First-principles data

Compound & Space group & System & Functional & Remark & Result & experiment \\
\hline
ScCoAs & #11 & - & r2SCAN & - & ΔHf -0.91 eV atom⁻¹ & - \\
CrNp₂Cl₈ & #12 & - & r2SCAN+U+rVV10 & - & magnitude of ms(Cr) with SOC 3.45 Bohr magnetons; magnitude of ms(Np) with SOC 3.53 Bohr magnetons; total spin mag. moment incl. SO coupling 3.76 μB per formula unit & - \\
Ag₃BiF₈ & #3 & - & r2SCAN & has imaginary modes; may be too low, without LO-TO splitting & ω_max 439 cm-1 & - \\
KTl2NbO4 & Pmn21 & - & r2SCAN+rVV10 & - & avg. Bader vol. (K) 20.2 Å^3; avg. Bader vol. (Tl) 34.2 Å^3; avg. Bader vol. (Nb) 12.0 Å^3; avg. Bader vol. (O) 17.9 Å^3 & - \\
Sc3Se & Cmcm & - & HSE06 & - & density of states within about 0.4 eV of the Fermi energy 0.679 states/eV per atom & - \\
AgCuPS4 & I-4 & -1.5% biaxial strain in the (001) plane & PBEsol & - & lowest ω_opt(Γ) (< 0 if imaginary) 53.98 cm-1 & - \\
PbPaF7 & P21/m & - & r2SCAN & - & Pb-site Vzz 7.83 ×10²¹ V/m²; η of the EFG at Pb 0.88; Pa-site Vzz -10.2 ×10²¹ V/m²; η of the EFG at Pa 0.51 & - \\
Li₄FeWTe₂O₁₂ & #1 & - & r2SCAN+U & - & average electron effective mass 1.60 m0 & - \\
Sr₃MoO₆ & #148 & - & r2SCAN & - & rms displacement of Sr along c at 298 K 0.090 Å; rms thermal displacement of Sr atoms normal to the c axis at 298 K 0.082 Å; rms displacement of Mo along c at 298 K 0.072 Å; rms thermal displacement of Mo atoms normal to the c axis at 298 K 0.070 Å; rms displacement of O along c at 298 K 0.096 Å; rms thermal displacement of O atoms normal to the c axis at 298 K 0.090 Å & - \\
RuRh₅Pt₂ & #139 & - & r2SCAN & - & CIELAB lightness L* 92; colour parameter a* -1; yellowness (b*) 2; C* (CIELAB color) 2 & - \\
P-4m2 Si₃Ge (110) [diamond structure (100)]/Pm-3m SrTiO₃ (100) interface, lattice match 2 & - & - & r2SCAN+rVV10 & - & separation work 1.70 J m-2; shortest nearest-neighbor distance across the interface 1.65 Å; interface dipole barrier 0.570 eV & - \\
Cu₂IrO₆ & #58 & - & r2SCAN & metallic, and in good metals electrons carry most of the heat & Pugh ratio (K/G) 1.94; longitudinal sound velocity vL 5.17 km s⁻¹; shear sound velocity 2.86 km s⁻¹; vm 3.18 km s⁻¹; T_Debye 434 K; lower limit of lattice thermal conductivity 1.3 W/mK & - \\
YCuZnAl2 & I4mm & - & M11-L & - & density of states within about 0.2 eV of the Fermi energy 0.348 states/eV per atom & - \\
strontium magnesium niobate (Sr₃MgNb₂O₉) & #164 & - & r2SCAN & - & energy above hull (E_hull) 11 meV/atom; cohesive energy Ec 6.24 eV atom⁻¹; calculated density 5.32 g/cm³ & density 5.378 g/cm³ (hexagonal perovskite, ceramic, X-ray density) \\
AgHg₂GaSe₄ & #121 & in the unit cell of AgCd₂GaSe₄ & LAK & - & computed Eg 0.32 eV & - \\
AgIr(SO₄)₂ & #12 & - & r2SCAN shifted to the HSE06 gap & - & real part of the refractive index at 589 nm with the electric field 31° off the a axis 1.85; refractive index n along [010] at λ = 589 nm 1.87; refractive index n for 589 nm light polarised at 28° to the c axis 1.91 & - \\